DFT results

With r2SCAN, we obtain for NaBe₂GaF₈ [C2/m] an electron density of states mass of 0.74 m_e, an effective density of conduction states at 300 K of 1.6e+19 per cm³, a distance to the next conduction band of 3.08 eV, a hole mass of 7.3 m_e, a hole density of states mass of 12 m_e and an effective density of valence states at 300 K of 1e+21 per cm³.
Calculations on EuZrSe₃ [Pnma] with r2SCAN yield a mean interband ε2 from 800 to 2500 nm of 3.3.
With HSE06 + spin-orbit coupling, we obtain for electron carriers in CaGaSn [P6₃/mmc] a highest power factor over relaxation time (600 K) of 13 ×10¹⁰ W/(m K² s) and a highest power factor over relaxation time (900 K) of 27 ×10¹⁰ W/(m K² s).
Calculations on Ta₂Mo₂O₁₁ [R3̄m] with r²SCAN+rVV10 shifted to the HSE06 gap yield a refractive index at 589 nm (across c) of 2.13 and a refractive index at 589 nm (along c) of 2.15.
Calculations on AlIr₂O₆ [P321] (double counting: following, kelvin: 600) with r²SCAN+DMFT at 600 K, paramagnetic yield a paramagnet's gap by DMFT of 0.0 eV.
Calculations on Sn₆N₆TeS₂ [P3̄1m] with PET-MAD-S 1.6 (machine-learned potential) yield a shear modulus (Hill average) of 27.42 GPa, a Young's modulus (Hill average) of 76.71 GPa, an elastic constant C11 of 213.3 GPa, an elastic constant C12 of 107.7 GPa, an elastic constant C13 of 83.58 GPa and an elastic constant C33 of 174.2 GPa.
Calculations on CdAt2 [R-3m] with rVV10 yield a lowest optical phonon at the zone centre (negative if imaginary) of 15.06 cm⁻¹.
With r2SCAN, we obtain for Ga₂₄IrB₇N₃₂ [P1] an electronic permittivity by r2SCAN of 5.92.